1. RbAsF₄ in C2: r2SCAN ΔEf -2.58 eV/atom
2. hafnium niobium chloride (HfNb₆Cl₁₈) in R3̄: r2SCAN+rVV10 ΔEf -1.73 eV/atom